First-principles data

Crystal & Symmetry & Case & Functional & Remark & Result & experiment \\
\hline
CdZn2Se3 & P3m1 & at 1.5 GPa & WC & - & calculated lowest direct bandgap 0.712 eV & - \\
LaAlTiO5 & No. 15 & cell parameters taken from LaAlSiO5 & DFT-PBEsol & - & calculated lowest direct bandgap 3.648 eV & - \\
Ga4AlAs5 & I-4 & +1.5% biaxial strain in the (001) plane, other dimensions held & SCAN & - & calculated lowest direct bandgap 0.835 eV & Al0.2Ga0.8As (alloy, F-43m): band gap = 1.7 eV (film, host layers of quantum well solar cell) \\
Y2Ge3N4O3 & No. 113 & - & GW (G0W0 from r²SCAN) & - & calculated lowest direct bandgap 4.130 eV & - \\
Sn2Ge3S2Se3 & No. 160 & -2.25% [0001] uniaxial strain & DFT-HSE06 & - & calculated lowest direct bandgap 0.472 eV & - \\
CuZnHgBS4 & No. 82 & - & MS1 & - & calculated lowest direct bandgap 0.949 eV & - \\
zinc-blende GaN & F-43m & +1.6% uniaxial strain along [110] & CAM-B3LYP & - & calculated lowest direct bandgap 5.956 eV; E_strain 2.778 meV/atom; uniaxial stress (+ tensile, − compressive) 4.982 GPa & unstrained GaN (zincblende, F-43m): band gap = 3.3 eV (low temperature) \\
GaBNAs & No. 187 & under 1 GPa & rev-vdW-DF2 & doubtful: the gap is so narrow that the bands may be crossed or inverted & calculated lowest direct bandgap 0.311 eV & - \\